Calculated properties

| Crystal | Symmetry | Theory | E above hull [meV per atom] | Cohesive energy (E$_{coh}$) [eV atom⁻¹] | Fermi-level density of states [per eV per atom] | Band-structure Sommerfeld coefficient γ$_{band}$ [mJ/(mol K²)] | Calculated density [g cm⁻³] |
|---|---|---|---|---|---|---|---|
| scandium ruthenium germanide ScRu$_{4}$Ge$_{3}$ | No. 139 | r²SCAN | 0.0 | 5.57 | 0.20 | 3.84 | 9.86 |